First-principles data

crystal & space group & case & theory & remark & work function Φ [eV] \\
\hline
BaSnBi2 & - & (001) film, about 9 Å thick (on the ordered crystal's own axes), with P for the outermost Bi & rev-vdW-DF2 & doubtful: the cells may differ in a second way, such as a distortion that only some of them made, so their differences needn't come from the stated change & 3.9 \\
Lu-Cr-Al compound LuCr₄Al₈ & I4/mmm & (110) surface plane, terminated by 2 Cr, with 2 Al beneath & r2SCAN meta-GGA & - & 4.1 \\
manganese rhodium phosphide MnRhP & Pnma & (001) surface plane, film 14.0 angstroms in thickness & rMS-RPBEl & - & 4.3 \\
ordered Hf₀.₁₂₅Ti₀.₈₇₅N & Fm-3m & (111) surface plane, terminated by a half-occupied layer of Ti, with 4 N beneath & r2SCAN meta-GGA & - & 3.7 \\
Zn-Ga-Al compound Zn₂Ga₂Al₃ & C2/m & (100) surface plane, film 22.8 angstroms in thickness & BLYP & - & 3.7 \\
Ti-Au-Be compound Ti₂AuBe₂ & P4/mbm & (111) surface plane & DFT (PBEsol) & - & 4.2 \\
Li-Mg-Tl compound LiMg₂Tl & Fm-3m & (111) surface plane, Li-terminated, with Mg beneath & r2SCAN meta-GGA & - & 2.6 \\
silver gold fluoride Ag₃AuF₈ & C222 & (011) surface plane, F-terminated, with 3 F beneath & r2SCAN meta-GGA & - & 7.5 \\
tungsten manganese boride W₃MnB₄ & Pmm2 & (100) surface plane, W₂B₂-terminated, with WMnB₂ beneath & r2SCAN meta-GGA & - & 4.4 \\
nickel zinc phosphide Ni₂ZnP & Pnma & (110) surface plane, non-spin-polarized & r2SCAN meta-GGA & - & 4.9 \\
ScMn₂BC & Cmcm & (100) surface plane, ScMn₂BC-terminated, with ScMn₂BC beneath & r2SCAN meta-GGA & - & 3.8 \\
InSn2Se4 & I-42d & (110) surface, 7.0 Å film & MS-B86bl & - & 5.0 \\
Ba-Pd-Ga-Al compound Ba₂Pd₆GaAl & R-3 & (11-20) surface plane, film 13.3 angstroms in thickness & HISS & - & 3.5 \\
La-Ni-Cu compound LaNi₄Cu & P-6m2 & (11-20) surface plane & r2SCAN meta-GGA & - & 3.7 \\
lutetium titanium silicide LuTiSi & P4/nmm & (101) surface plane, Lu-terminated, with Lu beneath & r2SCAN meta-GGA & - & 3.3 \\
La-Pt-Sn compound LaPtSn & P-62m & (11-21) surface plane, terminated by 2 Pt, with 2 La beneath & r2SCAN meta-GGA & - & 3.2 \\
spinel LiTi2O4 & Fd-3m & (100) surface & r2SCAN meta-GGA & - & 2.6 \\
Cr2Pd2C & - & (10-11) film, about 7 Å thick (on the ordered crystal's own axes), with Mn for the outermost Cr & r2SCAN meta-GGA & doubtful & 4.3 \\
gallium titanium nitride GaTi₃N₂ & P6₃/mmc & (0001) surface plane, Ga-terminated, with Ti beneath & r2SCAN meta-GGA & - & 4.3 \\
hafnium cobalt phosphide HfCo₂P₂ & P-3m1 & (11-20) surface plane, film 12.7 angstroms in thickness & HSE06 hybrid DFT & - & 4.5 \\
niobium sulfide Nb₃S₅ & P4₂/n & (100) surface plane & r2SCAN meta-GGA & - & 5.2 \\
manganese zinc germanide MnZnGe & P4/nmm & (001) surface plane & r2SCAN meta-GGA & - & 4.5 \\
lutetium hafnium gallium carbide Lu₂Hf₄Ga₃C₃ & Cmcm & (110) surface plane & r2SCAN meta-GGA & - & 2.9 \\
Mo2Si & I4/mcm & (101) surface, ending in Mo over Si & r2SCAN meta-GGA & - & 4.3 \\
filled skutterudite UFe₄P₁₂ & - & (310) surface plane, terminated by 2 P, with U (out of UFe₂), P, 2 P and 2 Fe beneath & r2SCAN meta-GGA & - & 4.5 \\
Mg-Hf-Ir compound MgHf₂Ir₃ & P4/mmm & (101) surface plane, film 6.0 angstroms in thickness & r2SCAN meta-GGA & - & 3.8 \\
MoSi2-type Zr₂Pd & - & (101) surface plane, terminated by a half-occupied layer of Pd, with Zr beneath & r2SCAN meta-GGA & - & 3.9 \\
Ba-Pt-Cu-Zn compound Ba₄PtCuZn₂ & P-6m2 & (0001) surface plane, Ba-terminated, with CuZn beneath & r2SCAN+rVV10 & - & 2.6 \\
tantalum chromium silicide TaCrSi & P-62m & (10-10) surface plane, Ta-terminated, with Si beneath & r2SCAN meta-GGA & - & 4.5 \\
Pt-In-Sn compound Pt₂InSn & P-6m2 & (11-20) surface plane & r2SCAN meta-GGA & - & 4.5 \\